- AlCrLa$_{3}$Se$_{7}$ (space group P1, no. 1): r2SCAN+rVV10 shifted to the HSE06 gap n (E ∥ a, λ = 589 nm) 1.70, RI at 589 nm (vibration direction 57° from b) 2.70, index of refraction at 589 nm for light polarized 27° from the c-axis 2.71
- Cl$_{6}$Cu$_{2}$Te (space group R-3, no. 148): r2SCAN+rVV10 shifted to the HSE06 gap refractive index at 589 nm (E ⊥ c) 2.77, n (E ∥ c, λ = 589 nm) 2.37
- BaN$_{2}$V (space group Cmce, no. 64): r2SCAN shifted to the HSE06 gap n (E ∥ a, λ = 589 nm) 1.91, refractive index n$_{b}$ at 589 nm 2.90, n (E ∥ c, λ = 589 nm) 4.07
- CuRbSe$_{3}$Th (space group Cmcm, no. 63): r2SCAN+rVV10 shifted to the HSE06 gap n (E ∥ a, λ = 589 nm) 2.66, refractive index n$_{b}$ at 589 nm 2.39, n (E ∥ c, λ = 589 nm) 2.68
- Ca$_{4}$Fe$_{3}$O$_{24}$Si$_{8}$Zn (space group P2, no. 3): r2SCAN+U shifted to the HSE06 gap refractive index for 589 nm light polarised at an angle of 37° to the a-axis 1.74, refractive index n$_{b}$ at 589 nm 1.75, index of refraction at 589 nm for light polarized 52° from the c-axis 1.77
- F$_{8}$Na$_{2}$TlY (space group Pmmm, no. 47): r2SCAN shifted to the HSE06 gap n (E ∥ a, λ = 589 nm) 1.56, refractive index n$_{b}$ at 589 nm 1.54, n (E ∥ c, λ = 589 nm) 1.56
- B$_{2}$BaCdO$_{5}$ (space group C2, no. 5): r2SCAN shifted to the HSE06 gap index of refraction at 589 nm for light polarized 18° from the c-axis 1.69, refractive index for 589 nm light polarised at an angle of 15° to the a-axis 1.75, refractive index n$_{b}$ at 589 nm 1.75
- CaF$_{5}$Pd (space group C2/c, no. 15): r2SCAN shifted to the HSE06 gap refractive index n at 589 nm for polarisation normal to (100) 1.64, refractive index n$_{b}$ at 589 nm 1.66, n (E ∥ c, λ = 589 nm) 2.22
- Ba2BeUS5 (space group Cmc21): r2SCAN+rVV10 shifted to the HSE06 gap n (E ∥ a, λ = 589 nm) 2.96, refractive index n$_{b}$ at 589 nm 2.38, n (E ∥ c, λ = 589 nm) 2.29
- KSeBr3 (space group P21/m): r2SCAN+rVV10 shifted to the HSE06 gap refractive index for 589 nm light polarised at an angle of 27° to the a-axis 2.09, refractive index n$_{b}$ at 589 nm 2.60, index of refraction at 589 nm for light polarized 33° from the c-axis 3.04
- GeHg$_{2}$S$_{4}$ (space group I-42m, no. 121): r2SCAN+rVV10 shifted to the HSE06 gap refractive index at 589 nm (E ⊥ c) 2.94, n (E ∥ c, λ = 589 nm) 2.75
- Cm$_{2}$Br$_{5}$ (space group P2$_{1}$/m, no. 11): r2SCAN+rVV10 shifted to the HSE06 gap index of refraction at 589 nm for light polarized 34° from the c-axis 2.19, refractive index for 589 nm light polarised at an angle of 34° to the a-axis 2.19, refractive index n$_{b}$ at 589 nm 2.85
- VO2 (space group C2/c): r2SCAN+U shifted to the HSE06 gap refractive index for 589 nm light polarised at an angle of 41° to the a-axis 2.43, refractive index n$_{b}$ at 589 nm 2.67, index of refraction at 589 nm for light polarized 42° from the c-axis 2.72 [measured: VO2 (P21/c): refractive index = 2.51 (at 630 nm)]
- Ag$_{3}$CsF$_{6}$ (space group P1, no. 1): r2SCAN shifted to the HSE06 gap RI at 589 nm (vibration direction 46° from b) 2.26, index of refraction at 589 nm for light polarized 45° from the c-axis 2.55, refractive index for 589 nm light polarised at an angle of 44° to the a-axis 3.88
- Mg$_{3}$MoO$_{6}$ (space group R3, no. 146): r2SCAN shifted to the HSE06 gap refractive index at 589 nm (E ⊥ c) 2.21, n (E ∥ c, λ = 589 nm) 2.18
- CrOSe (space group C2/m, no. 12): r2SCAN shifted to the HSE06 gap n (E ∥ c, λ = 589 nm) 2.80, refractive index n$_{b}$ at 589 nm 3.51, refractive index n at 589 nm for polarisation normal to (100) 3.82
- CaTiSb(PO4)3 (space group R3c): r2SCAN shifted to the HSE06 gap refractive index at 589 nm (E ⊥ c) 1.83, n (E ∥ c, λ = 589 nm) 1.84
- AgAt$_{2}$Tl (space group I4/mcm, no. 140): r2SCAN shifted to the HSE06 gap + SOC refractive index at 589 nm (E ⊥ c) 3.48, n (E ∥ c, λ = 589 nm) 3.59
- Mg$_{2}$S$_{8}$Ti$_{3}$Y (space group R-3m, no. 166): r2SCAN shifted to the HSE06 gap refractive index at 589 nm (E ⊥ c) 1.92, n (E ∥ c, λ = 589 nm) 2.58
- Cl$_{8}$CrSn$_{2}$Tl (space group P-1, no. 2): r2SCAN+U+rVV10 shifted to the HSE06 gap refractive index for 589 nm light polarised at an angle of 40° to the a-axis 2.09, index of refraction at 589 nm for light polarized 38° from the c-axis 2.16, index of refraction at 589 nm for light polarized 52° from the c-axis 2.22
- CrLi$_{4}$NbO$_{12}$Te$_{2}$ (space group P1, no. 1): r2SCAN shifted to the HSE06 gap refractive index at 589 nm nearly parallel to a* 2.07, RI at 589 nm (vibration direction 46° from b) 2.08, index of refraction at 589 nm for light polarized 42° from the c-axis 2.11
- C$_{6}$H$_{16}$AuBF$_{4}$N$_{4}$ (space group C2/c, no. 15): r2SCAN+rVV10 shifted to the HSE06 gap n (E ∥ a, λ = 589 nm) 1.71, refractive index n$_{b}$ at 589 nm 1.74, refractive index along c* at a wavelength of 589 nm 1.88
- Mg$_{3}$NP (space group P2$_{1}$/m, no. 11): r2SCAN shifted to the HSE06 gap refractive index at 589 nm nearly parallel to a* 2.54, refractive index n$_{b}$ at 589 nm 2.63, index of refraction at 589 nm for light polarized 5° from the c-axis 2.65
- AgRhF5 (space group C2/c): r2SCAN shifted to the HSE06 gap refractive index at 589 nm nearly parallel to a* 1.25, refractive index n$_{b}$ at 589 nm 1.75, index of refraction at 589 nm for light polarized 9° from the c-axis 2.08